Calculated properties

With HSE06, we obtain for HK3Te (Pm-3m, no. 221) a volume of the conventional unit cell of 154.1 Å³ and a number of formula units Z of 1.

With HSE06, we obtain for Hf2MgN4Zn (C2, no. 5) a volume of the conventional unit cell of 219.5 Å³ and a number of atoms in the cell of 16.

Calculations on F15Fe3Mn2 (C2/c, no. 15) with r²SCAN+U yield a volume of the conventional unit cell (80 atoms) of 1021 Å³.

Calculations on LaPd5 (P6/mmm, no. 191) with r2SCAN yield a volume of the conventional unit cell (6 atoms) of 110.5 Å³ and a volume per atom of 18.42 Å³.

Calculations on chromium(II) oxide (P4_2/mmc, no. 131) with SevenNet-0 (machine-learned potential) (remark: not the ground state) yield a volume of the conventional unit cell (Z = 2) of 50.11 Å³.

With PBE, we obtain for zinc-blende boron phosphide a volume of the conventional unit cell of 94.26 Å³ and a number of atoms in the cell of 8.

Calculations on La4N2O3 (C2/m) with PBEsol yield a volume of the conventional unit cell (18 atoms) of 338.1 Å³ and a volume per atom of 18.78 Å³.

Calculations on GePdPtSi (P2_1/m, no. 11) with PBEsol yield a volume of the conventional unit cell (8 atoms) of 123.2 Å³.

With r2SCAN, we obtain for GeHf6 (Iba2, no. 45) a volume of the conventional unit cell (140 atoms) of 2955 Å³.

With PET-OMAD-S (machine-learned potential), we obtain for BIn3N2P2 (P3m1, no. 156) a volume of the conventional unit cell of 134.4 Å³ and a number of atoms in the cell of 8.

Calculations on Ga5P3Sb2 (R3m, no. 160) with HISS yield a volume of the conventional unit cell (hexagonal axes) of 694.4 Å³, a number of formula units Z of 3 and a volume per atom of 23.15 Å³.

With r²SCAN+rVV10, we obtain for CsS3ScZn (Cmcm, no. 63) a volume of the conventional unit cell of 590.4 Å³, a number of formula units Z of 4 and a volume per atom of 24.60 Å³.

With PBEsol, we obtain for Au9CuNi2 (Cmmm, no. 65) a volume of the conventional unit cell of 370.0 Å³, a number of atoms in the cell of 24 and a volume per atom of 15.42 Å³.

With PET-OMat-S (machine-learned potential), we obtain for lucabindiite (As4ClKO6) a volume of the conventional unit cell (12 atoms) of 228.7 Å³.

Calculations on ScGe (Fm-3m) with r2SCAN yield a volume of the conventional unit cell of 168.1 Å³, a number of formula units Z of 4 and a volume per atom of 21.01 Å³.

Calculations on Cu3AlGa2Te6 (P31m) with PBEsol yield a volume of the conventional unit cell (12 atoms) of 323.4 Å³ and a volume per atom of 26.95 Å³.

With HISS, we obtain for Ag4Al (I4/m, no. 87) a volume of the conventional unit cell of 170.7 Å³ and a number of formula units Z of 2.

Calculations on AlGaHf2Mn6Nb2 (P3m1, no. 156) with r2SCAN yield a volume of the conventional unit cell (12 atoms) of 185.8 Å³.

With SevenNet-0+D3(BJ) (machine-learned potential), we obtain for Al6InN8Sc (R-3m, no. 166) a volume of the conventional unit cell (hexagonal axes) of 436.6 Å³ and a number of formula units Z of 3.

Calculations on MgBe15Se8S8 (Fmm2) with r²SCANh yield a volume of the conventional unit cell (Z = 4) of 2072 Å³.

With rev-vdW-DF2, we obtain for Br2CdCl4Cs2Sn (I4/mmm, no. 139) a volume of the conventional unit cell (Z = 2) of 679.5 Å³ and a volume per atom of 33.98 Å³.

With MACE-MPA-0 (machine-learned potential), we obtain for PbLi2Sn (Fm-3m) a volume of the conventional unit cell (16 atoms) of 348.8 Å³.

With r²SCAN+rVV10, we obtain for NiSc2Tc (Fm-3m, no. 225) a volume of the conventional unit cell of 255.0 Å³ and a number of atoms in the cell of 16.

Calculations on zinc-blende gallium nitride with AM05+SOC yield a volume of the conventional unit cell of 90.79 Å³ and a number of formula units Z of 4.

Calculations on Ga3Ge2Nd3O10S3 (P-62c, no. 190) with LDA yield a volume of the conventional unit cell of 616.1 Å³, a number of formula units Z of 2 and a volume per atom of 14.67 Å³.

Calculations on MgO2Zn (Cmmm, no. 65) with LDA yield a volume of the conventional unit cell of 191.6 Å³ and a number of atoms in the cell of 16.

Calculations on Cd3STe3Zn (Amm2, no. 38) with HSE06 yield a volume of the conventional unit cell of 498.0 Å³ and a number of atoms in the cell of 16.

With r²SCAN+U, we obtain for Co3CrLi4O8 (R-3m, no. 166) a volume of the conventional unit cell (hexagonal axes, 48 atoms) of 390.7 Å³.

Calculations on Al4GeO8 (C2/m, no. 12) with LDA yield a volume of the conventional unit cell of 250.6 Å³, a number of atoms in the cell of 26 and a volume per atom of 9.640 Å³.

With MACE-MPA-0 (machine-learned potential), we obtain for BiCuO2 (C2/m, no. 12) a volume of the conventional unit cell (16 atoms) of 280.3 Å³.

With PBEsol, we obtain for CGeSi2 (Pmm2, no. 25) a volume of the conventional unit cell of 62.47 Å³ and a number of formula units Z of 1.

Calculations on BeGe2N4Zn (Ama2, no. 40) with PBEsol yield a volume of the conventional unit cell (Z = 4) of 329.4 Å³ and a volume per atom of 10.29 Å³.